Computed values

Compound & Symmetry & System & Functional & Remark & Result \\
\hline
M-type LuTaO4 & C2/c & Ta on Lu's site & r2SCAN with HSE06 band edges & - & number of unpaired spins in charge state +2 0.00; number of unpaired spins in charge state +1 1; number of unpaired spins in charge state -1 1; number of unpaired spins in charge state -2 0.00; number of unpaired spins in charge state -4 0.00 \\
ordered Hf$_{0.5}$Ti$_{0.5}$O$_2$ & No. 2 & $\mathrm{H_{i}}$ defect & r2SCAN with HSE06 band edges & further charges may be stable & number of unpaired spins in charge state +1 0.00; number of unpaired spins in charge state 0 1 \\
wurtzite GaAs & P63mc & V on Ga's site & r2SCAN with HSE06 band edges & - & number of unpaired spins in charge state 0 2; number of unpaired spins in charge state -1 3 \\
HgCd3Se4 & Pmn21 & Hg vacancy & r2SCAN+rVV10 with HSE06 band edges & further charges may be stable & number of unpaired spins in charge state +2 0.00; number of unpaired spins in charge state -1 1; number of unpaired spins in charge state -2 0.00 \\
CuP2Se & Pbca & Cl on Se's site & r2SCAN+rVV10 with HSE06 band edges & further charges may be stable & number of unpaired spins in charge state 0 1; number of unpaired spins in charge state -1 0.00 \\
SrY2Si3O10 & P-1 & N on O's site, site 2i at 0.24 0.89 0.49 & r2SCAN with HSE06 band edges & - & number of unpaired spins in charge state +2 1; number of unpaired spins in charge state +1 0.00; number of unpaired spins in charge state 0 1; number of unpaired spins in charge state -1 0.00 \\
Li$_2$Pt(IO$_3$)$_6$ & No. 143 & $\mathrm{H_{i}}$ defect & r2SCAN with HSE06 band edges & further charges may be stable & number of unpaired spins in charge state +1 0.00; number of unpaired spins in charge state 0 1; number of unpaired spins in charge state -1 0.00 \\
Ca$_2$VO$_4$Cl & No. 57 & $\mathrm{Cl_{O}}$ defect, site 8e at 0.46 0.23 0.62 & r2SCAN with HSE06 band edges & further charges may be stable & number of unpaired spins in charge state +1 0.00; number of unpaired spins in charge state 0 1 \\
La3SbS6 & Cmc21 & Sn on Sb's site & r2SCAN+rVV10 with HSE06 band edges & - & number of unpaired spins in charge state +1 0.00; number of unpaired spins in charge state 0 1; number of unpaired spins in charge state -1 0.00 \\
10H-silicon carbide & No. 156 & $\mathrm{B_{Si}}$ defect, site 1b at 1/3 2/3 0.1 & r2SCAN with HSE06 band edges & - & number of unpaired spins in charge state 0 1; number of unpaired spins in charge state -1 0.00 \\
PdGeS$_3$ & No. 12 & $\mathrm{Ge_{Pd}}$ defect & r2SCAN+rVV10 with HSE06 band edges & further charges may be stable & number of unpaired spins in charge state +2 0.00; number of unpaired spins in charge state +1 1; number of unpaired spins in charge state 0 0.00 \\
cubic perovskite strontium metasilicate & - & $\mathrm{v_{Si}}$ defect & r2SCAN with HSE06 band edges & - & number of unpaired spins in charge state +1 1; number of unpaired spins in charge state -1 3; number of unpaired spins in charge state -2 2; number of unpaired spins in charge state -3 1; number of unpaired spins in charge state -4 0.00 \\